- In5NP3As (space group R3m): PET-OMat-S (machine-learned potential) cell volume (hexagonal axes) 746.5 Å³, number of formula units Z 3, volume per atom 24.88 Å³
- Cr5(PO4)4 (space group P-1): r²SCAN+U+rVV10 cell volume 294.2 Å³, number of atoms in the cell 25
- GeS2 (space group P42/nmc): r²SCAN+D3(BJ) cell volume 133.3 Å³, number of atoms in the cell 6
- perovskite calcium hafnate: PBE0 cell volume (Z = 4) 254.4 Å³
- intermetallic ZrAuIn2 (space group P4/mmm, #123): r2SCAN cell volume 82.38 Å³, number of formula units Z 1
- rock-salt vanadium nitride (space group Fm-3m, #225): PBE cell volume 69.73 Å³, number of atoms in the cell 8, volume per atom 8.717 Å³
- WMoSe4 (space group P-3m1): rev-vdW-DF2 cell volume 246.7 Å³, number of formula units Z 2, volume per atom 20.56 Å³
- MgMoN2 (space group R-3m): r2SCAN cell volume (hexagonal axes, Z = 3) 118.1 Å³, volume per atom 9.840 Å³
- intermetallic ZrTiMoLi (space group F-43m, #216): MS-PBEl cell volume (16 atoms) 272.1 Å³
- intermetallic Au5Bi (space group P2/m, #10): PBEsol cell volume (6 atoms) 113.2 Å³
- intermetallic WRu3 (space group P63/mmc, #194): PBEsol cell volume (8 atoms) 111.0 Å³
- intermetallic HfZnGa2 (space group P4/mmm, #123): PET-OMat-S (machine-learned potential) cell volume 66.87 Å³, number of atoms in the cell 4